Computed values

Task: estimate the r2SCAN meta-GGA result for RaCo2P2 in I4/mmm.
Answer: site moments (Co) 0.57 μB